Calculated properties

With DFT-PBEsol, we obtain for Mn2Co4AlGe (P4/mmm) an atomic volume of 11.2 Å³ per atom.

Calculations on orthorhombic Sc₄NS₃ (Cmmm, #65) with DFT-HSE06 yield a lowest zone-centre optic mode frequency (negative when imaginary) of 156.9 1/cm.

Calculations on cubic Ni₂GeSe₄ (Fd3̄m, #227) with DFT (LDA) (remark: doubtful) yield a Voigt–Reuss–Hill shear modulus of 16.14 GPa, an aggregate Young's modulus Y (VRH) of 45.63 GPa and a Poisson's ratio (Hill) of 0.414.

Calculations on monoclinic Na₃HfV₂Se₆ (C2/m, #12) with DFT-r2SCAN yield an E_form of -1.34 eV per atom.

Calculations on orthorhombic Cu₁₄ZnGe (Amm2, #38) with DFT-r2SCAN yield an average Bader volume of Cu of 11.6 Å^3, an average Bader volume of Zn of 11.4 Å^3 and an average Bader volume of Ge of 14.5 Å^3.

Calculations on rhombohedral RbPaBi₂ (R3̄m, #166) with r2SCAN+rVV10 yield a theoretical smallest direct gap of 0.92 eV and a theoretical band gap with SOC of 0.61 eV.

Calculations on Ba2SmOsO6 (Fm-3m) with DFT-r2SCAN yield an average Bader volume of Ba of 23.2 Å^3, an average Bader volume of Sm of 14.4 Å^3, an average Bader volume of Os of 10.5 Å^3 and an average Bader volume of O of 13.5 Å^3.

Calculations on tetragonal In₄PbS₃ (I4/mmm, #139) with DFT-HSE06 (remark: without LO-TO splitting) yield a highest phonon wavenumber at q = 0 (without LO–TO splitting) of 208 1/cm.

Calculations on Ba2VSe3S (P21) with DFT-PBEsol yield an atomic volume of 28.3 Å³ per atom.

With DFT-r2SCAN, we obtain for rhombohedral Ba₈RhAg₆ (R3̄, #148) a (ρλ)_max (worst transport axis) of 45.7 ×10⁻¹⁶ Ω m².

Calculations on LuMnO3 (P63cm) with r2SCANh yield an elastic stiffness coefficient c33 of 371 GPa, an elastic stiffness coefficient c44 of 110 GPa and an elastic stiffness coefficient c66 of 60.1 GPa.

Calculations on orthorhombic CaNiIn₂ (Cmcm, #63) with DFT-r2SCAN yield a CIE L* of 77, a CIE 1976 a* coordinate of -1, a b* coordinate in CIELAB colour space of -3 and a chroma (C*ab) of 3.

With HSE06+SOC, we obtain for Cs3AuGe4 (Pmmn) an undoped electrical conductivity over relaxation time along the a axis at 600 K of 4.5e-05 ×10¹⁸ per Ω m s, an undoped electrical conductivity over relaxation time along the a axis at 900 K of 0.0038 ×10¹⁸ per Ω m s, an undoped electrical conductivity over relaxation time along the b axis at 600 K of 1.7e-05 ×10¹⁸ per Ω m s, an undoped electrical conductivity over relaxation time along the b axis at 900 K of 0.0014 ×10¹⁸ per Ω m s, an intrinsic c-axis conductivity per unit relaxation time (σc/τ) at T = 600 K of 0.00019 ×10¹⁸ per Ω m s and an intrinsic c-axis conductivity per unit relaxation time (σc/τ) at T = 900 K of 0.018 ×10¹⁸ per Ω m s.

Calculations on monoclinic Cs₂Ni₂PaS₄ (C2/m, #12) with DFT-r2SCAN yield a valence-band separation Ev1 − Ev2 within the VBM spin channel of 0.10 eV.

With r2SCAN+SOC, we obtain for p-type transport in monoclinic Mg₂V₂O₇ (magnesium pyrovanadate) (C2/c, #15) (remark: The holes are so heavy that they may hop rather than move in bands, which the calculation assumes) a maximum S²σ/τ at 300 K of 7.5 ×10¹⁰ W/(m K² s).

With DFT-PBEsol, we obtain for hexagonal La₃RhAl₃Ge₂ (P6̄2m, #189) (remark: without LO-TO splitting) a highest phonon wavenumber at q = 0 (without LO–TO splitting) of 311 1/cm.